NbScLaNaO₆ (space group No. 146) by r2SCAN meta-GGA → unit cell volume (hexagonal axes) 405.8 Å³, number of formula units Z 3
ZnLa₂BaO₅ (space group No. 140) by DFT (PBEsol) → cell volume 538.2 Å³, number of formula units Z 4
Mg2Pb (space group Fm-3m) by DFT (PBE) → volume of the unit cell 331.7 Å³, number of formula units Z 4
Sn₈Ca₃Ba (space group No. 155) by DFT (PBEsol) → unit cell volume (hexagonal axes) 1171 Å³, number of formula units Z 3
Cs2TiF6 (space group P-3m1) by r2SCAN meta-GGA → volume of the unit cell 166.0 Å³, number of formula units Z 1
LiRbTeCl₆ (space group No. 149) by DFT (PBEsol) → volume of the unit cell 274.9 Å³, number of formula units Z 1, volume per atom 30.54 Å³
Cd₂Si₂SbAs₃ (space group No. 7) by r2SCAN+rVV10 → conventional cell volume 402.2 Å³, number of formula units Z 2
Al₂PtRh (space group No. 123) by DFT-LDA → volume of the unit cell 53.87 Å³, number of atoms in the cell 4
Sc2CdGa (space group Fm-3m) by DFT-LDA → unit-cell volume 302.9 Å³, number of atoms in the cell 16
CuAgSeO₄ (space group No. 82) by DFT (PBEsol) → unit cell volume 195.8 Å³, number of atoms in the cell 14, volume per atom 13.99 Å³
Nb₂TaCN₂ (space group No. 12) by DFT (PBE) → volume of the conventional unit cell (Z = 4) 263.2 Å³
Nb₂O₅ (space group No. 2) by r2SCAN+D3(BJ) → conventional cell volume 91.05 Å³, number of atoms in the cell 7
Ir₇GeSi (space group No. 156) by DFT (PBE) → unit cell volume (9 atoms) 137.9 Å³
GaS (space group R3m) by r2SCAN+D3(BJ) → unit cell volume (hexagonal axes, 12 atoms) 257.1 Å³, volume per atom 21.42 Å³
Al₄CS₂O₂ (space group No. 36) by MACE-MPA-0+D3(BJ) (machine-learned potential) → unit cell volume 572.6 Å³, number of atoms in the cell 36
KCuCrSe3 (space group P21/m) by r2SCAN meta-GGA → cell volume V (12 atoms) 278.5 Å³
zinc-blende CdS (space group F-43m) by DFT (PBEsol) → unit cell volume (8 atoms) 198.6 Å³, volume per atom 24.82 Å³
Pt2PbSn3 (space group Pn-3m) by r2SCAN meta-GGA → unit cell volume (Z = 2) 280.7 Å³, volume per atom 23.39 Å³
Be2Ge2PBiAs2 (space group C2) by PBEsol+D3(BJ) → unit cell volume 321.6 Å³, number of formula units Z 2
C₁₆H₄₈Ge₄Al₂P₂ (space group No. 2) by r2SCAN+rVV10 → cell volume (Z = 1) 712.0 Å³, volume per atom 9.888 Å³
In₄AlP₄Bi (space group No. 8) by SevenNet-0 (machine-learned potential) → cell volume V (Z = 2) 549.2 Å³
PtSnSe3 (space group Pnma) by r2SCAN+rVV10 → unit cell volume 468.4 Å³, number of formula units Z 4
Na₃ScP₂O₈ (space group No. 12) by r2SCAN meta-GGA → volume of the conventional unit cell 329.6 Å³, number of formula units Z 2
GaZnSc (space group No. 189) by r2SCAN meta-GGA → conventional cell volume (Z = 3) 155.9 Å³, volume per atom 17.32 Å³